First-principles data

tetragonal AlCrGa2Ru4 (space group P4/mmm) was studied in r2SCAN, where its cell volume V (Z = 1) equals 106.5 Å³.